1. Sn4CdTe5 (I4): PET-OMAD-S (machine-learned potential) elastic tensor component C44 10.38 GPa, Poisson's ratio νH in the Hill approximation 0.294, longitudinal wave velocity of the polycrystalline aggregate 3.205 km/s, speed of sound (shear waves, polycrystal) 1.730 km/s, Debye characteristic temperature from elastic data 184.8 K